crystal  symmetry  theory  net magnetisation per formula unit [Bohr magnetons]
Ti5ZnIn4  P4/mmm  r²SCAN  1.33